Computed values

orthorhombic indium aluminum nitride (In₂AlN₃) in #36 was studied in r2SCAN, static, by perturbation theory, where its static SHG coefficient d for parallel polarizations in the optimal direction equals 5.37 pm/V and its powder d_eff in the static limit equals 2.79 pm/V.